Calculated properties

We ran HSE06 with spin–orbit coupling on monoclinic silver iridium sulfide AgIrS2 (P21/m) and found that its intrinsic σ/τ at 900 K is 0.00028 ×10¹⁸ per Ω m s. When rhombohedral calcium bismuth oxide CaBi3O6 (R-3) is calculated with r2SCAN with spin–orbit coupling (remark: The undoped crystal's own electrons and holes change the coefficient by 10 μV/K or more up to 10²¹ per cm³ at 300 K, up to 10²¹ at 600 K and up to 10²¹ at 900 K, and the second set's often at heavier doping and lower temperature too. Those values hang on the overlap, and on giving electrons and holes the same relaxation time. r2SCAN can close a real gap. HSE06 gives these bands no gap), the intrinsic σ/τ at 300 K is 150 ×10¹⁸ per Ω m s, the intrinsic σ/τ at 600 K is 140 ×10¹⁸ per Ω m s and the intrinsic σ/τ at 900 K is 140 ×10¹⁸ per Ω m s. We ran r2SCAN with spin–orbit coupling on WO3 (Pnma) (remark: The undoped crystal's own electrons and holes change the coefficient by 10 μV/K or more up to 10¹⁹ per cm³ at 900 K, and the second set's often at heavier doping and lower temperature too. Those values hang on the gap, and on giving electrons and holes the same relaxation time. r2SCAN usually makes a gap too narrow. HSE06 gives these bands a gap of 1.95 eV) and found that its conductivity-to-relaxation-time ratio (undoped, a direction, 900 K) is 0.025 ×10¹⁸ per Ω m s, its ratio of b-axis electrical conductivity to relaxation time at 900 K without doping is 0.026 ×10¹⁸ per Ω m s and its undoped electrical conductivity over relaxation time along the c axis at 900 K is 0.023 ×10¹⁸ per Ω m s. We ran HSE06 with spin–orbit coupling on orthorhombic CuInTeS (I212121) and found that its conductivity-to-relaxation-time ratio (undoped, a direction, 600 K) is 0.0026 ×10¹⁸ per Ω m s, its conductivity-to-relaxation-time ratio (undoped, a direction, 900 K) is 0.050 ×10¹⁸ per Ω m s, its ratio of b-axis electrical conductivity to relaxation time at 600 K without doping is 0.0024 ×10¹⁸ per Ω m s, its ratio of b-axis electrical conductivity to relaxation time at 900 K without doping is 0.049 ×10¹⁸ per Ω m s, its undoped electrical conductivity over relaxation time along the c axis at 600 K is 0.0021 ×10¹⁸ per Ω m s and its undoped electrical conductivity over relaxation time along the c axis at 900 K is 0.044 ×10¹⁸ per Ω m s. When BaCu2F8 (C2) is calculated with r2SCAN with spin–orbit coupling (remark: The undoped crystal's own electrons and holes change the coefficient by 10 μV/K or more up to 10¹⁹ per cm³ at 900 K, and the second set's often at heavier doping and lower temperature too. Those values hang on the gap, and on giving electrons and holes the same relaxation time. r2SCAN usually makes a gap too narrow. HSE06 gives these bands a gap of 3.42 eV; The holes are so heavy that they may hop rather than move in bands, which the calculation assumes), the intrinsic σ/τ at 600 K is 8.3e-05 ×10¹⁸ per Ω m s and the intrinsic σ/τ at 900 K is 0.0060 ×10¹⁸ per Ω m s. We ran HSE06 with spin–orbit coupling on rhombohedral ZnGa4As4S (R3m) and found that its conductivity-to-relaxation-time ratio (undoped, a direction, 900 K) is 0.0010 ×10¹⁸ per Ω m s and its undoped electrical conductivity over relaxation time along the c axis at 900 K is 0.00057 ×10¹⁸ per Ω m s. We ran r2SCAN with spin–orbit coupling on rhombohedral hafnium zirconium sulfide Hf3ZrS8 (R-3m) (remark: The undoped crystal's own electrons and holes change the coefficient by 10 μV/K or more up to 10¹⁸ per cm³ at 900 K, and the second set's often at heavier doping and lower temperature too. Those values hang on the gap, and on giving electrons and holes the same relaxation time. r2SCAN usually makes a gap too narrow. HSE06 gives these bands a gap of 1.69 eV) and found that its conductivity-to-relaxation-time ratio (undoped, a direction, 600 K) is 0.00012 ×10¹⁸ per Ω m s, its conductivity-to-relaxation-time ratio (undoped, a direction, 900 K) is 0.011 ×10¹⁸ per Ω m s, its undoped electrical conductivity over relaxation time along the c axis at 600 K is 0.00014 ×10¹⁸ per Ω m s and its undoped electrical conductivity over relaxation time along the c axis at 900 K is 0.011 ×10¹⁸ per Ω m s. We ran r2SCAN with spin–orbit coupling on monoclinic Be2Sn2As3P (C2) (remark: The undoped crystal's own electrons and holes change the coefficient by 10 μV/K or more up to 10¹⁸ per cm³ at 900 K, and the second set's often at heavier doping and lower temperature too. Those values hang on the gap, and on giving electrons and holes the same relaxation time. r2SCAN usually makes a gap too narrow. HSE06 gives these bands a gap of 1.26 eV) and found that its undoped electrical conductivity over relaxation time along the best-conducting direction at 600 K is 0.00090 ×10¹⁸ per Ω m s, its undoped electrical conductivity over relaxation time along the best-conducting direction at 900 K is 0.034 ×10¹⁸ per Ω m s, its σ_2/τ (undoped, 600 K) is 0.00084 ×10¹⁸ per Ω m s, its σ_2/τ (undoped, 900 K) is 0.032 ×10¹⁸ per Ω m s, its σ/τ (no doping, third principal direction, T = 600 K) is 0.00034 ×10¹⁸ per Ω m s and its σ/τ (no doping, third principal direction, T = 900 K) is 0.014 ×10¹⁸ per Ω m s. We ran HSE06 with spin–orbit coupling on tetragonal aluminum telluride Al2Te5 (I4/m) and found that its intrinsic σ/τ at 900 K is 0.00077 ×10¹⁸ per Ω m s. We ran HSE06 with spin–orbit coupling on monoclinic IrSbS4 (C2/m) and found that its intrinsic σ/τ at 900 K is 0.00023 ×10¹⁸ per Ω m s. When orthorhombic bismuth indium oxide Bi3InO7 (C2221) is calculated with HSE06 with spin–orbit coupling, the intrinsic σ/τ at 300 K is 0.0042 ×10¹⁸ per Ω m s, the intrinsic σ/τ at 600 K is 0.48 ×10¹⁸ per Ω m s and the intrinsic σ/τ at 900 K is 2.5 ×10¹⁸ per Ω m s. We ran r2SCAN with spin–orbit coupling on SbSe2 (C2/m) (remark: The undoped crystal's own electrons and holes change the coefficient by 10 μV/K or more up to 10¹⁹ per cm³ at 900 K, and the second set's often at heavier doping and lower temperature too. Those values hang on the gap, and on giving electrons and holes the same relaxation time. r2SCAN usually makes a gap too narrow. HSE06 gives these bands a gap of 1.14 eV) and found that its intrinsic σ/τ at 600 K is 0.0028 ×10¹⁸ per Ω m s and its intrinsic σ/τ at 900 K is 0.083 ×10¹⁸ per Ω m s. When MgCdGe2P4 (I-4) is calculated with r2SCAN with spin–orbit coupling, the intrinsic σ/τ at 900 K is 0.00026 ×10¹⁸ per Ω m s. When orthorhombic sodium tantalum nitride NaTa3N5 (Cmcm) is calculated with HSE06 with spin–orbit coupling, the conductivity-to-relaxation-time ratio (undoped, a direction, 300 K) is 160 ×10¹⁸ per Ω m s, the conductivity-to-relaxation-time ratio (undoped, a direction, 600 K) is 150 ×10¹⁸ per Ω m s, the conductivity-to-relaxation-time ratio (undoped, a direction, 900 K) is 150 ×10¹⁸ per Ω m s, the ratio of b-axis electrical conductivity to relaxation time at 300 K without doping is 140 ×10¹⁸ per Ω m s, the ratio of b-axis electrical conductivity to relaxation time at 600 K without doping is 140 ×10¹⁸ per Ω m s and the ratio of b-axis electrical conductivity to relaxation time at 900 K without doping is 130 ×10¹⁸ per Ω m s. We ran HSE06 with spin–orbit coupling on cubic magnesium cadmium telluride MgCd3Te4 (P-43m) and found that its intrinsic σ/τ at 900 K is 0.00011 ×10¹⁸ per Ω m s. When tetragonal silver gallium ditelluride (AgGaTe2) (P-4m2) is calculated with r2SCAN with spin–orbit coupling (remark: The undoped crystal's own electrons and holes change the coefficient by 10 μV/K or more up to 10¹⁹ per cm³ at 300 K, up to 10¹⁹ at 600 K and up to 10²⁰ at 900 K, and the second set's often at heavier doping and lower temperature too. Those values, of which some even have their sign reversed, hang on the gap, and on giving electrons and holes the same relaxation time. r2SCAN usually makes a gap too narrow. HSE06 gives these bands a gap of 0.31 eV), the intrinsic σ/τ at 300 K is 0.37 ×10¹⁸ per Ω m s, the intrinsic σ/τ at 600 K is 1.6 ×10¹⁸ per Ω m s and the intrinsic σ/τ at 900 K is 3.8 ×10¹⁸ per Ω m s. When tetragonal thallium monosulfide (I4/mcm) is calculated with r2SCAN with spin–orbit coupling (remark: The undoped crystal's own electrons and holes change the coefficient by 10 μV/K or more up to 10¹⁸ per cm³ at 600 K and up to 10¹⁹ at 900 K, and the second set's often at heavier doping and lower temperature too. Those values, of which some even have their sign reversed, hang on the gap, and on giving electrons and holes the same relaxation time. r2SCAN usually makes a gap too narrow. HSE06 gives these bands a gap of 1.04 eV), the conductivity-to-relaxation-time ratio (undoped, a direction, 300 K) is 1.8e-05 ×10¹⁸ per Ω m s, the conductivity-to-relaxation-time ratio (undoped, a direction, 600 K) is 0.017 ×10¹⁸ per Ω m s, the conductivity-to-relaxation-time ratio (undoped, a direction, 900 K) is 0.21 ×10¹⁸ per Ω m s, the undoped electrical conductivity over relaxation time along the c axis at 300 K is 1.8e-05 ×10¹⁸ per Ω m s, the undoped electrical conductivity over relaxation time along the c axis at 600 K is 0.017 ×10¹⁸ per Ω m s and the undoped electrical conductivity over relaxation time along the c axis at 900 K is 0.22 ×10¹⁸ per Ω m s. When tetragonal hafnium nickel aluminum antimonide Hf2Ni2AlSb (I-42d) is calculated with HSE06 with spin–orbit coupling, the intrinsic σ/τ at 300 K is 2.4e-05 ×10¹⁸ per Ω m s, the intrinsic σ/τ at 600 K is 0.031 ×10¹⁸ per Ω m s and the intrinsic σ/τ at 900 K is 0.45 ×10¹⁸ per Ω m s. When trigonal AsTe (P-3m1) is calculated with r2SCAN with spin–orbit coupling (remark: The undoped crystal's own electrons and holes change the coefficient by 10 μV/K or more up to 10¹⁹ per cm³ at 300 K, up to 10²⁰ at 600 K and up to 10²⁰ at 900 K, and the second set's often at heavier doping and lower temperature too. Those values, of which some even have their sign reversed, hang on the overlap, and on giving electrons and holes the same relaxation time. r2SCAN can close a real gap), the conductivity-to-relaxation-time ratio (undoped, a direction, 300 K) is 6.6 ×10¹⁸ per Ω m s, the conductivity-to-relaxation-time ratio (undoped, a direction, 600 K) is 15 ×10¹⁸ per Ω m s and the conductivity-to-relaxation-time ratio (undoped, a direction, 900 K) is 23 ×10¹⁸ per Ω m s. We ran r2SCAN with spin–orbit coupling on orthorhombic diantimony triselenide (Pnma) (remark: The undoped crystal's own electrons and holes change the coefficient by 10 μV/K or more up to 10¹⁸ per cm³ at 900 K, and the second set's often at heavier doping and lower temperature too. Those values hang on the gap, and on giving electrons and holes the same relaxation time. r2SCAN usually makes a gap too narrow. HSE06 gives these bands a gap of 1.31 eV) and found that its conductivity-to-relaxation-time ratio (undoped, a direction, 600 K) is 9.4e-05 ×10¹⁸ per Ω m s, its conductivity-to-relaxation-time ratio (undoped, a direction, 900 K) is 0.0048 ×10¹⁸ per Ω m s, its ratio of b-axis electrical conductivity to relaxation time at 600 K without doping is 0.0011 ×10¹⁸ per Ω m s, its ratio of b-axis electrical conductivity to relaxation time at 900 K without doping is 0.052 ×10¹⁸ per Ω m s, its undoped electrical conductivity over relaxation time along the c axis at 600 K is 0.00046 ×10¹⁸ per Ω m s and its undoped electrical conductivity over relaxation time along the c axis at 900 K is 0.020 ×10¹⁸ per Ω m s. When orthorhombic Sr-In compound Sr3In5 (Cmcm) is calculated with HSE06 with spin–orbit coupling, the conductivity-to-relaxation-time ratio (undoped, a direction, 300 K) is 260 ×10¹⁸ per Ω m s, the conductivity-to-relaxation-time ratio (undoped, a direction, 600 K) is 250 ×10¹⁸ per Ω m s, the conductivity-to-relaxation-time ratio (undoped, a direction, 900 K) is 240 ×10¹⁸ per Ω m s, the ratio of b-axis electrical conductivity to relaxation time at 300 K without doping is 70 ×10¹⁸ per Ω m s, the ratio of b-axis electrical conductivity to relaxation time at 600 K without doping is 70 ×10¹⁸ per Ω m s and the ratio of b-axis electrical conductivity to relaxation time at 900 K without doping is 71 ×10¹⁸ per Ω m s. We ran HSE06 with spin–orbit coupling on Nb3TeI7 (P3m1) and found that its conductivity-to-relaxation-time ratio (undoped, a direction, 600 K) is 9.6e-05 ×10¹⁸ per Ω m s, its conductivity-to-relaxation-time ratio (undoped, a direction, 900 K) is 0.0050 ×10¹⁸ per Ω m s, its undoped electrical conductivity over relaxation time along the c axis at 600 K is 0.00021 ×10¹⁸ per Ω m s and its undoped electrical conductivity over relaxation time along the c axis at 900 K is 0.013 ×10¹⁸ per Ω m s. When AgGa5Te8 (C2) is calculated with r2SCAN with spin–orbit coupling (remark: The undoped crystal's own electrons and holes change the coefficient by 10 μV/K or more up to 10¹⁸ per cm³ at 300 K, up to 10¹⁹ at 600 K and up to 10²⁰ at 900 K, and the second set's often at heavier doping and lower temperature too. Those values, of which some even have their sign reversed, hang on the gap, and on giving electrons and holes the same relaxation time. r2SCAN usually makes a gap too narrow. HSE06 gives these bands a gap of 0.56 eV), the σ/τ (no doping, third principal direction, T = 300 K) is 0.012 ×10¹⁸ per Ω m s, the σ/τ (no doping, third principal direction, T = 600 K) is 0.29 ×10¹⁸ per Ω m s and the σ/τ (no doping, third principal direction, T = 900 K) is 1.2 ×10¹⁸ per Ω m s. We ran r2SCAN with spin–orbit coupling on monoclinic Ag2HgSnSe3S (Cm) (remark: The undoped crystal's own electrons and holes change the coefficient by 10 μV/K or more up to 10¹⁸ per cm³ at 300 K, up to 10¹⁹ at 600 K and up to 10²⁰ at 900 K, and the second set's often at heavier doping and lower temperature too. Those values, of which some even have their sign reversed, hang on the gap, and on giving electrons and holes the same relaxation time. r2SCAN usually makes a gap too narrow. HSE06 gives these bands a gap of 0.57 eV) and found that its undoped electrical conductivity over relaxation time along the best-conducting direction at 300 K is 0.13 ×10¹⁸ per Ω m s, its undoped electrical conductivity over relaxation time along the best-conducting direction at 600 K is 1.0 ×10¹⁸ per Ω m s, its undoped electrical conductivity over relaxation time along the best-conducting direction at 900 K is 2.5 ×10¹⁸ per Ω m s, its σ_2/τ (undoped, 300 K) is 0.12 ×10¹⁸ per Ω m s, its σ_2/τ (undoped, 600 K) is 0.93 ×10¹⁸ per Ω m s and its σ_2/τ (undoped, 900 K) is 2.3 ×10¹⁸ per Ω m s. We ran r2SCAN with spin–orbit coupling on cubic RhPSe (P213) (remark: The undoped crystal's own electrons and holes change the coefficient by 10 μV/K or more up to 10¹⁸ per cm³ at 900 K, and the second set's often at heavier doping and lower temperature too. Those values hang on the gap, and on giving electrons and holes the same relaxation time. r2SCAN usually makes a gap too narrow. HSE06 gives these bands a gap of 1.79 eV) and found that its intrinsic σ/τ at 900 K is 0.011 ×10¹⁸ per Ω m s. When rhombohedral indium gallium arsenide InGa5As4 (R3m) is calculated with HSE06 with spin–orbit coupling, the conductivity-to-relaxation-time ratio (undoped, a direction, 300 K) is 300 ×10¹⁸ per Ω m s, the conductivity-to-relaxation-time ratio (undoped, a direction, 600 K) is 300 ×10¹⁸ per Ω m s, the conductivity-to-relaxation-time ratio (undoped, a direction, 900 K) is 300 ×10¹⁸ per Ω m s, the undoped electrical conductivity over relaxation time along the c axis at 300 K is 11 ×10¹⁸ per Ω m s, the undoped electrical conductivity over relaxation time along the c axis at 600 K is 12 ×10¹⁸ per Ω m s and the undoped electrical conductivity over relaxation time along the c axis at 900 K is 13 ×10¹⁸ per Ω m s. When tetragonal zinc hafnium nitride ZnHfN2 (I41/amd) is calculated with r2SCAN with spin–orbit coupling, the intrinsic σ/τ at 900 K is 0.0012 ×10¹⁸ per Ω m s. We ran r2SCAN with spin–orbit coupling on BaAgSeF (P4/nmm) and found that its intrinsic σ/τ at 900 K is 0.00017 ×10¹⁸ per Ω m s. We ran HSE06 with spin–orbit coupling on monoclinic mercury cadmium telluride HgCdTe2 (Cm) and found that its undoped electrical conductivity over relaxation time along the best-conducting direction at 300 K is 0.00015 ×10¹⁸ per Ω m s, its undoped electrical conductivity over relaxation time along the best-conducting direction at 600 K is 0.035 ×10¹⁸ per Ω m s, its undoped electrical conductivity over relaxation time along the best-conducting direction at 900 K is 0.26 ×10¹⁸ per Ω m s, its σ_2/τ (undoped, 300 K) is 0.00014 ×10¹⁸ per Ω m s, its σ_2/τ (undoped, 600 K) is 0.033 ×10¹⁸ per Ω m s and its σ_2/τ (undoped, 900 K) is 0.24 ×10¹⁸ per Ω m s. We ran r2SCAN with spin–orbit coupling on tetragonal silver zinc gallium selenide AgZn2GaSe4 (I-42m) and found that its conductivity-to-relaxation-time ratio (undoped, a direction, 900 K) is 0.0037 ×10¹⁸ per Ω m s and its undoped electrical conductivity over relaxation time along the c axis at 900 K is 0.0038 ×10¹⁸ per Ω m s. We ran r2SCAN with spin–orbit coupling on anti-NiAs-type niobium(III) nitride (remark: The undoped crystal's own electrons and holes change the coefficient by 10 μV/K or more up to 10²¹ per cm³ at 300 K, up to 10²¹ at 600 K and up to 10²¹ at 900 K, and the second set's often at heavier doping and lower temperature too. Those values hang on the overlap, and on giving electrons and holes the same relaxation time. r2SCAN can close a real gap. HSE06 gives these bands no gap) and found that its conductivity-to-relaxation-time ratio (undoped, a direction, 300 K) is 170 ×10¹⁸ per Ω m s, its conductivity-to-relaxation-time ratio (undoped, a direction, 600 K) is 170 ×10¹⁸ per Ω m s, its conductivity-to-relaxation-time ratio (undoped, a direction, 900 K) is 180 ×10¹⁸ per Ω m s, its undoped electrical conductivity over relaxation time along the c axis at 300 K is 240 ×10¹⁸ per Ω m s, its undoped electrical conductivity over relaxation time along the c axis at 600 K is 240 ×10¹⁸ per Ω m s and its undoped electrical conductivity over relaxation time along the c axis at 900 K is 240 ×10¹⁸ per Ω m s. When orthorhombic BaNi2P4 is calculated with r2SCAN with spin–orbit coupling (remark: The undoped crystal's own electrons and holes change the coefficient by 10 μV/K or more up to 10²¹ per cm³ at 300 K, up to 10²¹ at 600 K and up to 10²¹ at 900 K, and the second set's often at heavier doping and lower temperature too. Those values hang on the overlap, and on giving electrons and holes the same relaxation time. r2SCAN can close a real gap. HSE06 gives these bands no gap), the intrinsic σ/τ at 300 K is 250 ×10¹⁸ per Ω m s, the intrinsic σ/τ at 600 K is 250 ×10¹⁸ per Ω m s and the intrinsic σ/τ at 900 K is 250 ×10¹⁸ per Ω m s.